Simulation summary

r2SCAN+U gives Co2SiO4 [Pnma] a net magnetic moment of 0.00 μB per atom.